Calculated properties

1. WP₂O₇ (No. 14): r2SCAN meta-GGA largest atomic moment 0.91 μB, magnetisation 0.17 T, lead of parallel spins over the best other order 0.0 meV per magnetic atom
2. α-manganese(II) telluride: HSE06 hybrid DFT band gap by HSE06 1.32 eV [experiment: band gap 1.3 eV (NiAs type)]